Computed values

With HSE06 hybrid DFT, we obtain for FrCsPb2F6 (Fm-3m) a calculated direct band gap of 3.946 eV.

With HSEsol, we obtain for v_Pd^{0} (site 3 of 3) in rhodium palladium germanide (RhPd3Ge4) (Pm) (32-atom host supercell) a near-Fermi-level density of states (DOS, window half-width ≈ 0.4 eV) of 0.220 states/eV per atom.

With HSE06 hybrid DFT, we obtain for a random solid solution of SrCr0.5Mo0.5O4 (I4_1/a) a calculated E_gap with SO coupling of 4.09 eV, a calculated minimum vertical gap between the valence and conduction bands of 4.10 eV and a calculated E_g bowing factor of 2.02 eV.

Calculations on HfTi2NiPd3As4 (Pm) with r2SCAN meta-GGA yield a ρ × λ (worst axis) of 233 ×10⁻¹⁶ Ω m².

Calculations on magnesium tantalum nitride (Mg3Ta2N4) (C2/m) with r2SCAN meta-GGA yield an E_f of -1.16 eV/atom.

Calculations on an orthorhombic CaTiO3(001)/cubic Si(110) stack with r2SCAN+rVV10 yield a separation work of 1.78 J/m2, a minimum distance across the interface d_min of 1.73 Å and an interfacial dipole energy of -1.75 eV.

With r2SCAN+U, we obtain for CoPO4 (cobalt(III) phosphate) (Pna2_1) an average Bader charge of Co of 1.79 e, an average Bader charge of P of 3.89 e and an average Bader charge of O of -1.42 e.

Calculations on TlO(OH) (Pmn2_1) with r2SCAN meta-GGA yield an average Bader charge of Tl of 1.65 e, an average Bader charge of O of -1.14 e and an average Bader charge of H of 0.62 e.

With r2SCAN+rVV10, we obtain for barium ruthenium oxide (Ba3Ru2O7) (Cmmm) an average volume of barium atoms by Bader partitioning of 22.0 Å³, an average volume of ruthenium atoms by Bader partitioning of 10.3 Å³ and an average volume of oxygen atoms by Bader partitioning of 12.2 Å³.

Calculations on C7H17NO7S (P-1) with r2SCAN+rVV10 yield a V_zz(N) of 2.41 ×10²¹ V/m², an electric field gradient asymmetry η at the nitrogen nucleus of 0.83, a magnitude of e²qQ/h at the N site of 1.19 MHz, a highest-frequency N NQR line of 1.14 MHz, a V_zz(S) of 2.28 ×10²¹ V/m² and an electric field gradient asymmetry η at the sulfur nucleus of 1.

Calculations on vanadium chromium arsenide (VCr3As4) (P2/m) with r2SCAN meta-GGA yield an E_f of -0.46 eV/atom.

Calculations on zirconium titanium zinc nitride (Zr2Ti4Zn3N3) (C2/c) with r2SCAN meta-GGA yield a number of 4d electrons per zirconium atom in filled states of 3.0, a centroid of the occupied Zr 4d PDOS (E_F = 0) of -2.36 eV, a number of 3d electrons per titanium atom in filled states of 2.8, a centroid of the occupied Ti 3d PDOS (E_F = 0) of -2.44 eV, a number of 3d electrons per zinc atom in filled states of 9.9 and a centroid of the occupied Zn 3d PDOS (E_F = 0) of -7.13 eV.

With r2SCAN+rVV10, we obtain for cesium lithium osmium chloride (CsLiOsCl6) (P312) a total magnetic moment per atom of 0.22 μB per atom.

Calculations on intermetallic SrIrGa3Al (Pmma) with r2SCAN meta-GGA yield a real part ε_1 of the complex permittivity for 633 nm light of 2.1 and an imaginary dielectric function ε_2(633 nm) of 29.

Calculations on BiO2 (C2/c) with r2SCAN meta-GGA yield a frequency of the most intense Raman mode of 149 cm^-1, an area fraction of the most intense Raman line in per cent of 24, a scattering efficiency of the strongest Raman line of 1600 ×10⁻⁹ per cm per sr, a total Raman efficiency S_tot of 6400 ×10⁻⁹ per cm per sr and a Tr(ε_∞)/3 of 6.29.

With r2SCAN with HSE06 band edges, we obtain for C_O in CaTe2O5 (P2_1/c) (Wyckoff position 4e at (0.48, 0.61, 0.09)) (remark: further charges may be stable) a zero-phonon line energy E_ZPL for capture of an electron by the defect with charge +2 of 2.48 eV, a relaxation energy for electron capture in charge state +2 of 1.46 eV, an average phonon energy for electron capture in charge state +2 of 60 meV, a luminescence band maximum for radiative capture of an electron by the defect with charge +2 of 1.02 eV and a luminescence band width at 300 K for capture of an electron by the defect with charge +2 of 0.77 eV.